ordered Ga<sub>0.2</sub>Al<sub>0.8</sub>P<sub>0.8</sub>As<sub>0.2</sub> (100) surface (space group Imm2), 7.8 Å film; LDA; VBM depth below vacuum 5.77 eV